According to r2SCAN+U, Ag2NiF4 (space group Pbam) has a formation energy of -1.67 eV per atom.

At the r2SCAN0 level, YBa2F7 (space group C2/c) shows a formation energy of -4.40 eV per atom.

At the r2SCAN level, AlAu2Y6 (space group Immm) shows a formation energy of -0.52 eV per atom.

At the r2SCAN+rVV10 level, AuSb2O6 (space group P-1) shows a formation energy of -1.14 eV per atom.

At the r2SCAN+rVV10 level, AuPdAg2I6 (space group P-1) shows a formation energy of -0.17 eV per atom.

At the r2SCAN level, In2Pd3Sc (space group P4/mmm) shows a formation energy of -0.72 eV per atom.

According to r2SCAN+U, LiCuMn2O6 (space group Cm) has a formation energy of -1.56 eV per atom.

At the r2SCAN level, Pt4Ni7Ge (space group Cm) shows a formation energy of -0.09 eV per atom.